First-principles data

Calculations on HfGe2 [Cmcm, orthorhombic] with r²SCAN yield an interband ε2 at 3 eV of 21 and an interband ε2 at 5 eV of 14.

Calculations on La6BiAs2Se3 [C2/m, monoclinic] with r2SCAN+rVV10 yield an interband ε2 at 0.5 eV of 14, an interband ε2 at 0.75 eV of 3.7, an interband ε2 at 1 eV of 1.5, an interband ε2 at 1.25 eV of 0.87, an interband ε2 at 1.5 eV of 0.81 and an interband ε2 at 2 eV of 3.1.

Calculations on LaPaPt2Ge2 [P-3m1, trigonal] with r²SCAN yield an interband ε2 at 3 eV of 16 and an interband ε2 at 5 eV of 9.2.

With r2SCAN+rVV10, we obtain for CaLa2GaN [P4/mmm, tetragonal] an interband ε2 at 0.5 eV of 32, an interband ε2 at 0.75 eV of 19, an interband ε2 at 1 eV of 15, an interband ε2 at 1.25 eV of 16, an interband ε2 at 1.5 eV of 16 and an interband ε2 at 2 eV of 18.

Calculations on Pd2CuBi [Fm-3m, cubic] with r²SCAN yield an interband ε2 at 3 eV of 15 and an interband ε2 at 5 eV of 6.7.

With r²SCAN, we obtain for Pt6AlGe [I-42m, tetragonal] an interband ε2 at 3 eV of 18 and an interband ε2 at 5 eV of 7.9.

With r²SCAN, we obtain for K3Li2AlF9 [P-3m1] an interband ε2 at 3 eV of 0.00 and an interband ε2 at 5 eV of 0.00.

With r²SCAN, we obtain for La2Pd4Pt2Si [I4/mmm] an interband ε2 at 0.5 eV of 88, an interband ε2 at 0.75 eV of 45, an interband ε2 at 1 eV of 33, an interband ε2 at 1.25 eV of 29, an interband ε2 at 1.5 eV of 25 and an interband ε2 at 2 eV of 16.

With r²SCAN, we obtain for LiY4S5 [I4/m, tetragonal] an interband ε2 at 0.5 eV of 8.1, an interband ε2 at 0.75 eV of 15, an interband ε2 at 1 eV of 22, an interband ε2 at 1.25 eV of 7.9, an interband ε2 at 1.5 eV of 3.6 and an interband ε2 at 2 eV of 1.4.

With r²SCAN, we obtain for LaMgCu2Zn [I-4m2, tetragonal] an interband ε2 at 3 eV of 8.5 and an interband ε2 at 5 eV of 4.6.

Calculations on Ta2V3Sn [P63/mmc, hexagonal] with r²SCAN yield an interband ε2 at 3 eV of 16 and an interband ε2 at 5 eV of 11.

Calculations on La7Co2In2 [Cmmm, orthorhombic] with r²SCAN yield an interband ε2 at 3 eV of 13 and an interband ε2 at 5 eV of 6.1.

Calculations on Sr2PtAuIn4 [Amm2, orthorhombic] with r²SCAN yield an interband ε2 at 0.5 eV of 42, an interband ε2 at 0.75 eV of 36, an interband ε2 at 1 eV of 30, an interband ε2 at 1.25 eV of 26, an interband ε2 at 1.5 eV of 23 and an interband ε2 at 2 eV of 17.

Calculations on Y10Sn3As3 [P-62m, hexagonal] with r²SCAN yield an interband ε2 at 3 eV of 13 and an interband ε2 at 5 eV of 9.6.

With r²SCAN, we obtain for ZrNb2Mn3 [P4/mmm, tetragonal] an interband ε2 at 0.5 eV of 56, an interband ε2 at 0.75 eV of 55, an interband ε2 at 1 eV of 35, an interband ε2 at 1.25 eV of 27, an interband ε2 at 1.5 eV of 23 and an interband ε2 at 2 eV of 18.

Calculations on Y2Zn3 [Immm, orthorhombic] with r²SCAN yield an interband ε2 at 0.5 eV of 52, an interband ε2 at 0.75 eV of 47, an interband ε2 at 1 eV of 46, an interband ε2 at 1.25 eV of 30, an interband ε2 at 1.5 eV of 21 and an interband ε2 at 2 eV of 12.